First-principles data

## Cd2 Mg1 Se1 Te2(11$\bar{2}$0) slab (space group P3m1), 4.5 Å film
r2SCAN results
surface electron affinity χ: 3.18 eV

## N2 O1 Si2(010) slab (space group Cmc2$_{1}$), 5.5 Å film
PBEsol results
surface electron affinity χ: 3.76 eV

## rhombohedral MoS$_{2}$, nanosheet, 3 layers
LDA results
remark: doubtful
surface electron affinity χ: 4.62 eV
lab value: MoS2 (P63/mmc): surface electron affinity 4 eV

## In1 S1, nanosheet, two layers, parallel, S over In
PBE+D3(BJ) results
electron affinity χ: 4.74 eV

## rock salt BaO(001) slab (space group Fm$\bar{3}$m), 16.8 Å film
PBEsol results
surface electron affinity χ: 1.19 eV
lab value: BaO (Fm-3m): surface electron affinity 1.3 eV

## ScCu3In2O6 (space group C2/m), (010) surface, 4.9 Å film
r2SCAN+D3(BJ)-ATM results
surface electron affinity χ: 3.62 eV

## Sb2SSeTe, sheet
HSE06@PBE results
remark: doubtful
electron affinity χ: 3.95 eV

## S6 Sn2 Zr1 (space group C2/m), nanosheet, 2 layers
HSE06@PBE results
surface electron affinity χ: 5.34 eV

## beta-Ga2Se3 (space group Cc), (010) surface, 17.5 Å film
PBE results
surface electron affinity χ: 4.03 eV

## C2 Si1(11$\bar{2}$0) slab (space group P$\bar{3}$m1), 4.4 Å film
r2SCAN results
surface electron affinity χ: 4.58 eV

## Hg1 Mg1 S4 Zn2(11$\bar{2}$0) slab (space group P3m1), 3.9 Å film
HSE06@PBE results
surface electron affinity χ: 3.42 eV

## Ge1 O4 Si1(100) slab (space group Cmmm), 9.2 Å film
WC results
surface electron affinity χ: 5.24 eV